First-principles data

- Ti2V2Co [I4/mmm]: DFT (r2SCAN) theoretical density 6.12 g cm⁻³, decomposition energy (negative if stable) 18 meV/atom, E_coh 4.84 eV per atom, DOS at E_F 1.08 per eV per atom
- orthorhombic Sr3Al2Ge2 [Immm]: DFT (r2SCAN) TCR at 300 K 0.36 % per K, volume resistivity at 77 K 10 uOhm cm, lowest 8 nm nanowire resistivity among the three axes at 300 K 57 uOhm cm, electronic mean free path λ at T = 300 K weighted by contribution to the current 7.7 nm, τ_Drude (300 K) 14 fs, electronic part of the thermal conductivity at 300 K derived from the electrical resistivity via the W–F law 11 W/(m·K)
- orthorhombic Sr2LaF8 [Immm]: hybrid DFT (HSE06) computed minimum direct band gap 2.53 eV
- rhombohedral Sr2Mg7 [R-3m]: DFT (r2SCAN) bare Drude plasma energy 3.94 eV, minimum principal-axis bare plasma energy ħω_p,min 3.67 eV, first (lowest) plasmon energy 9.76 eV, Q_LSP (−ε′/ε″) at 633 nm 1.2, solar absorptance of an opaque sample 24 %, luminous transmittance of a 10 nm thick film 33 %
- rhombohedral ZnReO3 [R-3], lattice fixed to that of ZnMnO3: GW (G₀W₀@r2SCAN) computed lowest direct band-gap energy E_dir 0.477 eV
- monoclinic Ba5TeS4 [C2/m]: r2SCAN and r2SCAN+rVV10 electronic contribution to the dielectric constant 4.67, ionic contribution to the dielectric constant 8.40, refractive index n 2.16, n_max − n_min 0.008, below-bandgap Fresnel reflectance 0.135, α_el 45.4 Å³ per formula unit
- monoclinic CaBi2O5 [P2_1/c]: DFT (r2SCAN) average Bader volume per Ca atom 12.6 Å^3, average Bader volume per Bi atom 19.0 Å^3, average Bader volume per O atom 18.6 Å^3
- low quartz (SiO2), Li_i–v_Si center: hybrid DFT (HSE06) (remark: the host may rearrange around v_Si–Li_i(0)) net spin magnetic moment m_s at defect charge 0 1 μB
- hexagonal Fe3C [P6_322], neutral v_Fe, 24 atoms per supercell: hybrid DFT (HSE06) N(E) within ~0.4 eV of E_F 0.295 states/eV per atom, DOS spin polarization near E_F -42.51 %, total magnetic moment per cell 44.83 μB, largest on-site spin moment 2.897 μB
- rhombohedral Rh4Zn3In [R-3m]: DFT (r2SCAN) shear elastic modulus 78.5 GPa, Young modulus 207 GPa, transverse contraction ratio 0.32, theoretical density 10.6 g cm⁻³, bulk modulus B 187 GPa, universal anisotropy 0.50
- RbNiAsBr6 [P312]: r2SCAN+U+rVV10 distance between the nearest nickel and bromine atoms 2.56 Å, distance between the nearest arsenic and bromine atoms 2.65 Å, distance between the nearest rubidium and bromine atoms 3.37 Å
- orthorhombic BaBr2 [Pnma], on the r2SCAN+rVV10 structure: QSGW with the vertex computed band gap 7.25 eV
- triclinic NiRhSe6 [P-1]: DFT (r2SCAN) zz component of the Ni electric-field-gradient tensor in its principal axis system -12.1 ×10²¹ V/m², η_Q(Ni) 0.12, absolute value of the nuclear quadrupole coupling constant of nickel 47.5 MHz, highest ν_NQR(Ni) 23.8 MHz, zz component of the Rh electric-field-gradient tensor in its principal axis system 2.78 ×10²¹ V/m², η_Q(Rh) 0.84
- hexagonal BaPt [P6_3/mmc]: HSE03 lowest ω_opt(Γ) (< 0 if imaginary) 55.29 cm⁻¹
- rhombohedral Sc4Zr3TaN8 [R-3m]: DFT (r2SCAN) zz component of the Zr electric-field-gradient tensor in its principal axis system -0.96 ×10²¹ V/m², η_Q(Zr) 0.19, absolute value of the nuclear quadrupole coupling constant of zirconium 4.07 MHz, highest ν_NQR(Zr) 1.21 MHz, zz component of the Ta electric-field-gradient tensor in its principal axis system -2.55 ×10²¹ V/m², η_Q(Ta) 0.00
- orthorhombic CsK2Br3 [Immm]: G0W0+BSE binding energy E_bind of the lowest momentum-direct exciton 0.924 eV, energy of the lowest optically active exciton 6.257 eV, refractive index at λ = 589 nm from the Bethe–Salpeter equation 1.659
- orthorhombic CaLa4Bi5 [Immm]: r2SCAN+rVV10 absorption cross section per unit volume of a small sphere in water from 400 to 700 nm 12 μm²/μm³, absorption cross section per unit volume of a small sphere in water from 700 to 1350 nm 8.1 μm²/μm³
- cubic Y3AlBr3 [Pm-3m]: r2SCAN+rVV10 shear elastic modulus 34 GPa, Young modulus 83 GPa
- Bi3FeO7 [P21]: r2SCAN+U electron DOS mass m_de 2.2 mₑ, CB effective density of states at 300 K 8.5e+19 per cm³, energy of the next same-spin conduction band above the lowest conduction band 0.38 eV, effective mass of holes 1.5 mₑ, m*_DOS,h 1.9 mₑ, hole effective density of states (Nv) at 300 K 6.6e+19 per cm³
- tetragonal LaRh2B2C [I4/mmm]: DFT (r2SCAN) ΔE_f -0.67 eV per atom
- tetragonal FePtAl2 [P4/mmm]: DFT (r2SCAN) second-order elastic constant C11 282 GPa, second-order elastic constant C12 98.9 GPa, second-order elastic constant C13 142 GPa, second-order elastic constant C33 230 GPa, second-order elastic constant C44 98.0 GPa, second-order elastic constant C66 82.8 GPa
- orthorhombic Y4Au3Sn [Pmm2]: DFT (r2SCAN) interband ε_2 at 0.5 eV 69, interband ε_2 at 0.75 eV 38, interband ε_2 at 1 eV 28, interband ε_2 at 1.25 eV 24, interband ε_2 at 1.5 eV 22, interband ε_2 at 2 eV 12
- ScZr2Sn [Cmcm]: DFT (r2SCAN) second-order elastic constant C11 115 GPa, second-order elastic constant C12 48.1 GPa, second-order elastic constant C13 69.5 GPa, second-order elastic constant C22 188 GPa, second-order elastic constant C23 46.3 GPa, second-order elastic constant C33 117 GPa
- sillenite Bi12GeO20 (110) on top of orthorhombic TlI (010): r2SCAN+rVV10 ideal work of separation 0.36 J m⁻², shortest interatomic distance across the interface 2.62 Å, dipole-induced potential shift at the interface -0.50 eV
- Sc2S2Se [Immm]: DFT (PBEsol) orientationally averaged effective hole mass (harmonic average) 0.307 mₑ, VRH shear modulus G 36.30 GPa, polycrystalline Young's modulus (Hill) 90.23 GPa, ν_VRH 0.243, polycrystalline longitudinal elastic wave velocity v_l 5.513 km/s
- B2 YAu [Pm-3m]: BEEF-vdW cell length a 3.627 Å [experiment: a = 3.559 Å (CsCl type, 298 K)]
- Mg5Nb3N8 [R-3m]: DFT (r2SCAN) interband ε_2 at 3 eV 5.4, interband ε_2 at 5 eV 3.8
- PbTi2O6 [C2/m]: DFT (r2SCAN) slope of the VB edge energy vs. temperature at T = 300 K in a fixed cell 0.27 meV/K, zero-point renormalization of the valence band maximum at fixed lattice parameters 205 meV, VB edge energy shift ΔE_v at 300 K excluding lattice expansion 248 meV
- trigonal PbCu2SiS4 [P3_221]: DFT (r2SCAN) second-order elastic constant C11 98.1 GPa, second-order elastic constant C12 37.1 GPa, second-order elastic constant C13 41.3 GPa, second-order elastic constant C33 109 GPa, second-order elastic constant C44 22.0 GPa, second-order elastic constant C14 -2.2 GPa
- tetragonal Fe2Ge [I4/mmm]: DFT (r2SCAN) average Bader volume per Fe atom 11.5 Å^3, average Bader volume per Ge atom 15.0 Å^3
- tetragonal Mg2Pd2Pt4P [I4/mmm]: DFT (r2SCAN) density of electronic states at ε_F 0.42 per eV per atom
- tetragonal Mg2HgZnSe4 [I-42m], v_Hg: hybrid DFT (HSE06) E(2+/0) - E_VBM 0.77 eV, E_CBM - E(2+/0) 1.36 eV, E(0/−) - E_VBM 0.87 eV, E_CBM - E(0/−) 1.27 eV, E(−/2−) - E_VBM 0.97 eV, E_CBM - E(−/2−) 1.17 eV